We ran r²SCAN on tetragonal γ-lithium aluminate and found that its cohesive energy per atom is 5.67 eV atom⁻¹.